Computed values

| Crystal | Space group | Case | Method | WF [eV] |
|---|---|---|---|---|
| MoTc2Si | P42/mmc | (102) surface | r²SCAN | 4.51 |
| Eu$_{2}$In | Pnma, orthorhombic | (100) face, outermost layer Eu, subsurface Eu | r²SCAN | 2.43 |
| Ti$_{2}$Sn | P6$_{3}$/mmc, hexagonal | (10-10) face, outermost layer a half-occupied layer of Ti, subsurface TiSn | r²SCAN | 3.83 |
| Y$_{3}$C$_{4}$ | P4/mnc, tetragonal | (101) face, outermost layer YC, subsurface YC, C and YC | r²SCAN | 3.12 |
| Ni$_{4}$PdAlP | P4/mmm, tetragonal | (100) face, outermost layer Ni$_{2}$Al, subsurface Ni$_{2}$PdP | r²SCAN | 4.43 |
| V2W5 | - | (001) film, about 14 Å thick ({310} on the underlying cubic axes) | PBEsol | 4.01 |
| Sc$_{7}$GeN$_{7}$ | P4/mmm, tetragonal | (001) face | r²SCAN | 3.97 |
| Sr$_{2}$Cu$_{6}$P$_{5}$ | I4/mmm, tetragonal | (105) face | r²SCAN | 4.12 |